First-principles data

formula	space group	case	functional	result
orthorhombic barium metaplumbate	Imma, no. 74	gap: own, wavelength: 589, thickness: 500	r²SCAN	computed absorption onset relative to the band gap 0.68 eV; computed Kane energy at the minimum direct band gap 0.00 eV; RI at 589 nm 2.79; optical birefringence at 589 nm 0.138
orthorhombic BaP₂Zn₂	Pnma, no. 62	gap: HSE06, wavelength: 589, thickness: 500	an independent-particle absorption spectrum (r2SCAN, shifted to HSE06's gap)	computed absorption onset relative to the band gap 0.81 eV; RI at 589 nm 3.85; optical birefringence at 589 nm 0.369
monoclinic As₅Br₄Ga₅H₅I	Cm, no. 8	-	an independent-particle absorption spectrum (r2SCAN+rVV10, shifted to HSE06's gap)	computed absorption onset relative to the band gap 0.33 eV; optical birefringence at 589 nm 0.577; RI at 589 nm 2.69